DFT results

r2SCAN with spin–orbit coupling run on Cd2GeP4 [Pnma], holes in the valence band (remark: The undoped crystal's own electrons and holes change the coefficient by 10 μV/K or more up to 10¹⁸ per cm³ at 900 K, and the second set's often at heavier doping and lower temperature too. Those values hang on the gap, and on giving electrons and holes the same relaxation time. r2SCAN usually makes a gap too narrow. HSE06 gives these bands a gap of 1.26 eV) finished: Seebeck coefficient (1e+18 cm⁻³ doping, 300 K) = 493 μV/K, Seebeck coefficient (1e+19 cm⁻³ doping, 300 K) = 300 μV/K, Seebeck coefficient (1e+20 cm⁻³ doping, 300 K) = 131 μV/K, Seebeck coefficient (1e+21 cm⁻³ doping, 300 K) = 41 μV/K
r2SCAN with spin–orbit coupling run on xenotime YPO4 [I41/amd], holes in the valence band finished: Seebeck coefficient (1e+18 cm⁻³ doping, 300 K) = 670 μV/K, Seebeck coefficient (1e+19 cm⁻³ doping, 300 K) = 472 μV/K, Seebeck coefficient (1e+20 cm⁻³ doping, 300 K) = 278 μV/K, Seebeck coefficient (1e+21 cm⁻³ doping, 300 K) = 125 μV/K
HSE06 with spin–orbit coupling run on Ba4Mg(CN2)4F2 [P21/c], conduction-band electrons finished: Seebeck coefficient (1e+18 cm⁻³ doping, 300 K) = -595 μV/K, Seebeck coefficient (1e+19 cm⁻³ doping, 300 K) = -397 μV/K, Seebeck coefficient (1e+20 cm⁻³ doping, 300 K) = -205 μV/K, Seebeck coefficient (1e+21 cm⁻³ doping, 300 K) = -61 μV/K
r2SCAN with spin–orbit coupling run on Rb3MgH5 [I4/mcm], conduction-band electrons finished: Seebeck coefficient (1e+18 cm⁻³ doping, 300 K) = -578 μV/K, Seebeck coefficient (1e+19 cm⁻³ doping, 300 K) = -381 μV/K, Seebeck coefficient (1e+20 cm⁻³ doping, 300 K) = -194 μV/K, Seebeck coefficient (1e+21 cm⁻³ doping, 300 K) = -59 μV/K
r2SCAN with spin–orbit coupling run on InSiSe3 [P-31m], conduction-band electrons finished: Seebeck coefficient (1e+18 cm⁻³ doping, 300 K) = -258 μV/K, Seebeck coefficient (1e+19 cm⁻³ doping, 300 K) = -97 μV/K, Seebeck coefficient (1e+20 cm⁻³ doping, 300 K) = -63 μV/K
HSE06 with spin–orbit coupling run on K(NH3)2NH2 [C2221], conduction-band electrons finished: Seebeck coefficient (1e+18 cm⁻³ doping, 300 K) = -398 μV/K, Seebeck coefficient (1e+19 cm⁻³ doping, 300 K) = -208 μV/K, Seebeck coefficient (1e+20 cm⁻³ doping, 300 K) = -66 μV/K
r2SCAN with spin–orbit coupling run on CdSnSbAs [I212121], conduction-band electrons (remark: The undoped crystal's own electrons and holes change the coefficient by 10 μV/K or more up to 10¹⁸ per cm³ at 300 K, up to 10¹⁹ at 600 K and up to 10¹⁹ at 900 K, and the second set's often at heavier doping and lower temperature too. Those values hang on the gap, and on giving electrons and holes the same relaxation time. r2SCAN usually makes a gap too narrow. HSE06 gives these bands a gap of 0.01 eV) finished: Seebeck coefficient (1e+18 cm⁻³ doping, 300 K) = -85 μV/K, Seebeck coefficient (1e+19 cm⁻³ doping, 300 K) = -70 μV/K, Seebeck coefficient (1e+20 cm⁻³ doping, 300 K) = -48 μV/K
HSE06 with spin–orbit coupling run on ordered Ga0.75Al0.25N [Cm], conduction-band electrons finished: Seebeck coefficient (1e+18 cm⁻³ doping, 300 K) = -307 μV/K, Seebeck coefficient (1e+19 cm⁻³ doping, 300 K) = -131 μV/K, Seebeck coefficient (1e+20 cm⁻³ doping, 300 K) = -34 μV/K